We ran DFT-LDA on CaAu₅ (space group F4̄3m) and found that its unit cell volume is 445.5 Å³ and its number of formula units Z is 4.
We ran PET-OMat-S (machine-learned potential) on Ta₃NbNi₈ (space group P3m1) and found that its unit cell volume (12 atoms) is 154.6 Å³ and its volume per atom is 12.89 Å³.
We ran r2SCAN+U on YMo(BO₃)₂ (space group R3̄) and found that its unit cell volume (hexagonal axes) is 330.3 Å³ and its number of atoms in the cell is 30.
We ran r2SCAN+rVV10 on GaTi2VO8 (space group P2/c) and found that its unit cell volume (24 atoms) is 238.8 Å³.
We ran DFT (PBEsol) on TiNbPt₃Al₃ (space group Pmm2) and found that its unit cell volume (8 atoms) is 121.4 Å³.
We ran r2SCAN meta-GGA on Cs2VF6 (space group Cmcm) and found that its unit cell volume (36 atoms) is 657.4 Å³ and its volume per atom is 18.26 Å³.
When ScRhPtSn (space group I4̄m2) is calculated with PET-MAD-S 1.6 (machine-learned potential), the unit cell volume (8 atoms) is 135.6 Å³.
When Y₃Mn₂Ga₉ (space group Immm) is calculated with r2SCAN meta-GGA, the unit cell volume (28 atoms) is 505.1 Å³.
We ran r2SCAN meta-GGA on CaAg₃F₆ (space group Cmmm) and found that its unit cell volume (Z = 2) is 315.2 Å³ and its volume per atom is 15.76 Å³.
We ran DFT (PBE) on MnZrO3 (space group R3c) and found that its unit cell volume (hexagonal axes, Z = 6) is 368.5 Å³.
When PbO (space group Aem2) is calculated with r2SCAN meta-GGA, the unit cell volume (Z = 28) is 1138 Å³.
When In₅AsSb₄ (space group Cm) is calculated with HISS+SOC, the unit cell volume is 659.1 Å³, the number of atoms in the cell is 20 and the volume per atom is 32.96 Å³.
We ran r2SCAN meta-GGA on TiMn₃Sb₄ (space group P6₃/mmc) and found that its unit cell volume is 345.0 Å³ and its number of atoms in the cell is 16.
When Cs₂SrCdAs₂ (space group P4̄m2) is calculated with DFT (PBEsol), the unit cell volume is 206.7 Å³ and the number of atoms in the cell is 6.
We ran HSE06 hybrid DFT on CaPd₂Sn (space group R3̄m) and found that its unit cell volume (hexagonal axes, Z = 3) is 256.9 Å³.
When Rb₂SrPu₃O₁₂ (space group P1̄) is calculated with r2SCAN meta-GGA, the unit cell volume is 302.9 Å³ and the number of formula units Z is 1.